Computed values

KZn(BH4)3 (R3) | DFT-r2SCAN | K/G 3.86 | longitudinal elastic wave velocity (vl) 2.86 km/s | sound velocity vT (shear mode) 1.26 km/s | mean sound velocity vm 1.42 km/s | Debye temperature 187 K | minimum phonon thermal conductivity 0.59 W m-1 K-1
Zr4PtGa3 (Pmm2) | DFT-HSE06 | density of electronic states g(E) within roughly 0.4 eV on either side of the Fermi level 0.492 states/eV per atom
ordered Mg0.2Zn0.8Se0.4Te0.6 (I-4m2), [001] axis strained uniaxially by -2.4% | DFT-HSE06 | average lateral strain 0.879 %
BaSiO3 (C2/c) | DFT-r2SCAN | C11 93.3 GPa | C12 42.6 GPa | C13 55.5 GPa | C22 95.6 GPa | C23 57.3 GPa | C33 137 GPa
α-GeTe, holes | r2SCAN+SOC (remark: The undoped crystal's own electrons and holes change the coefficient by 10 μV/K or more up to 10¹⁸ per cm³ at 600 K and up to 10¹⁹ at 900 K, and the second set's often at heavier doping and lower temperature too. Those values hang on the gap, and on giving electrons and holes the same relaxation time. r2SCAN usually makes a gap too narrow. HSE06 gives these bands a gap of 0.61 eV) | thermoelectric power at 600 K and a carrier density of 1e+18 cm⁻³ 291 μV/K | thermoelectric power at 600 K and a carrier density of 1e+19 cm⁻³ 373 μV/K | thermoelectric power at 600 K and a carrier density of 1e+20 cm⁻³ 198 μV/K | thermoelectric power at 600 K and a carrier density of 1e+21 cm⁻³ 71 μV/K
K4Ru2OBr10 (I4/mmm) | r2SCAN+rVV10 | volume per atom 28.6 Å3/atom
rhombohedral NaYS2(10-14) covered by L12 ScRh3(100) | r2SCAN+rVV10 | smallest cross-interface atomic separation 2.39 angstrom | interface dipole potential 1.92 eV
Fe3Cr2Sn(PO4)6 (P1) | DFT-HSE06 | largest unsigned sphere-projected magnetic moment among iron sites 4.03 μ_B | largest unsigned sphere-projected magnetic moment among chromium sites 3.19 μ_B
AgCuCdSiSe4 (I-4), Ga substituting for Cd, 1 in 4 | r2SCAN+rVV10 | computed HOMO-LUMO gap 0.000 eV
La3InGe2 (Immm) | DFT-r2SCAN | La-5d N(EF) per eV per La atom 0.92 | La-4f N(EF) per eV per La atom 0.080 | In-5s N(EF) per eV per In atom 0.14 | In-5p N(EF) per eV per In atom 0.32 | Ge-4s N(EF) per eV per Ge atom 0.019 | Ge-4p N(EF) per eV per Ge atom 0.29
BaMgAl (I4/mmm) | DFT-r2SCAN | Ba 5p electron count per atom (filled states) 6.0 | occupied Ba 5p band center relative to the Fermi level -14.28 eV | Al 3p electron count per atom (filled states) 3.3 | occupied Al 3p band center relative to the Fermi level -1.73 eV
C4H6I2N2Zn (Cmcm), external pressure of 2 GPa | RS-DDH | computed min. direct gap 6.224 eV